[PBE] Li6In5Al (P3m1): volume of the conventional unit cell (12 atoms) = 235.2 Å³
[SevenNet-l3i5 (machine-learned potential)] LaAuCdCu (F-43m): cell volume V = 354.7 Å³, number of formula units Z = 4
[r²SCAN] Ba4In2Te2Se5 (P4/mbm): volume of the unit cell = 862.4 Å³, number of formula units Z = 2, volume per atom = 33.17 Å³
[rev-vdW-DF2] PbCdZrTe4 (R3m): volume of the unit cell (hexagonal axes) = 690.4 Å³, number of atoms in the cell = 21
[PBEsol] Ca2IrRhSi2 (P21/m): cell volume (Z = 2) = 230.5 Å³
[r2SCAN+rVV10] TlTaBr8 (P-1): cell volume (10 atoms) = 309.6 Å³
[PBE] YLuGa2O6 (I-42m): volume of the unit cell (20 atoms) = 222.4 Å³
[SG4] Mg5S4Te (I-4m2): unit cell volume = 485.4 Å³, number of formula units Z = 2